DFT results

TcRb2BrCl5 (I4mm) was studied in r2SCAN+rVV10, where its energy above hull equals 4 meV/atom, its cohesive energy equals 3.49 eV/atom and its density equals 3.52 g/cm³.

Within DFT (r2SCAN), Zn4NiTi5 (P4/mmm) is found to have a net magnetic moment of 0.3 μB/atom.

Within r2SCAN+rVV10, BiLa6P2S3 (C2/m) is found to have a reflectance (450 nm) of 28 %, a reflectance (550 nm) of 26 %, a reflectance (633 nm) of 21 % and a reflectance (650 nm) of 19 %.

Within hybrid DFT (HSE06), Cu2Al3 (P-3m1) (+2% uniaxial strain along [11-20]) is found to have a lowest optical phonon at the zone centre (negative if imaginary) of 110.2 cm⁻¹.